Computed values

AlInCaTe₄ (No. 125) / r2SCAN meta-GGA / min. optical phonon freq. at Γ (imag. as negative) 45.92 1/cm / orientation-averaged phonon thermal conductivity at room temperature 1.267 W m-1 K-1 / lattice thermal conductivity perpendicular to the c axis at room temperature 0.861 W m-1 K-1 / lattice thermal conductivity κ_L along c at room temperature 2.079 W m-1 K-1 / orientation-averaged phonon thermal conductivity at room temperature for isotopically pure material 1.278 W m-1 K-1
KLiSO₄ (No. 82) / GGA-PBEsol (remark: doubtful: two programs disagree under PBEsol) / min. optical phonon freq. at Γ (imag. as negative) 14.20 1/cm
Ga₄InP₃Sb₂ (No. 160), (0001) in-plane biaxial strain of +1.5% / r2SCAN meta-GGA / min. optical phonon freq. at Γ (imag. as negative) 39.72 1/cm
CaCdBa₂Se₄ (No. 10), fixed Ba₂SrCaSe₄ cell / GGA-PBEsol / min. optical phonon freq. at Γ (imag. as negative) 19.78 1/cm
WRu3C4 (R3m) / r2SCAN meta-GGA / min. optical phonon freq. at Γ (imag. as negative) 116.3 1/cm
ZrMgF₆ (No. 225) / GGA-PBEsol / min. optical phonon freq. at Γ (imag. as negative) 26.80 1/cm / orientationally averaged electronic relative permittivity ε_r,∞ 2.038 / directionally averaged long-wavelength refractive index 1.427 / Δn (n_e − n_o) 0.000
Heusler FeCo2Ge (Fm-3m), -1.2% uniaxial strain along [110] / SevenNet-0 (machine-learned potential) / min. optical phonon freq. at Γ (imag. as negative) 71.27 1/cm
TaLuN₂O (No. 26), fixed LaTaN₂O cell / r2SCAN meta-GGA / min. optical phonon freq. at Γ (imag. as negative) 59.84 1/cm
Ca₄H₆BrCl (No. 12), (010) biaxial strain, ε_∥ = +1.5%, ε_⊥ = 0 / GGA-PBEsol / min. optical phonon freq. at Γ (imag. as negative) 92.89 1/cm / orientationally averaged electronic relative permittivity ε_r,∞ 4.974 / directionally averaged long-wavelength refractive index 2.230
Hg4SSeTe2 (P3m1) / Stillinger-Weber (force field) / min. optical phonon freq. at Γ (imag. as negative) 28.40 1/cm
GaCu₂Sr (No. 12) / vdW-DF2 / min. optical phonon freq. at Γ (imag. as negative) 39.84 1/cm
BiSnCu₂ (No. 164) / GGA-PBEsol / min. optical phonon freq. at Γ (imag. as negative) 58.31 1/cm